At the r2SCAN level, Zr5S8 (space group C2/m) shows a Zr 4d projected DOS at the Fermi level (states/eV per Zr atom) of 0.73 and a S 3p projected DOS at the Fermi level (states/eV per S atom) of 0.082.

At the r2SCAN+SOC level, MnPt7Sb2 (space group I4/mmm) shows a magnetocrystalline anisotropy K of -2.53 MJ/m³ and a magnetic anisotropy energy (MAE) of -2.8 meV per magnetic atom.

At the PET-OMat-S (machine-learned potential) level, Cs2UI4Br2 (space group I4/mmm) shows a formation energy of -1.5 eV per atom.

At the PBEsol level, Hf5TiRh8In2 (space group P2/m) (+2.4% (100) biaxial strain, out-of-plane dimension fixed) shows a DOS within ~0.4 eV of E_F of 0.703 states/eV per atom, an E_strained − E_unstrained of 21.80 meV per atom and an average of the two in-plane principal stresses (tension taken as positive) of 8.203 GPa.

At the SG4 level, the (001) surface of ZrCoSi (space group Pnma) (7.0 Å film) shows a DOS within ~0.2 eV of E_F of 1.012 states/eV per atom.

At the r2SCAN+U level, Ti2O3 (space group Immm) shows a Ti–O nearest-neighbor distance of 1.97 Å.

At the r2SCAN level, Al2SiSe (space group I-42d) shows a calculated energy gap of 1.5 eV.

According to OFR2, GeTa3C3Sn (space group Amm2) has a DOS within ~0.2 eV of E_F of 0.376 states/eV per atom.

According to optB88-vdW+U, HgZn3S3Se (space group P3m1) has an atomic volume of 22 Å³ per atom.

At the r2SCAN+rVV10 level, the Re(0001)/PdSi(011) interface (remark: this method failed its lab check) shows a work of separation W_sep of 3.53 J m-2, a work of adhesion W_ad (at most 2γ_metal) of 3.53 J m-2 and a contact angle θ of 84 deg.

According to PBEsol, Al2WO6 (space group P-31m) (biaxial ε_∥ = -1.2%, (0001) plane) has an atomic volume of 9 Å³ per atom.

At the r2SCAN level, the (112) surface of Rh2Si (space group I4/mcm) shows a surface energy γ of 1.9 J m-2.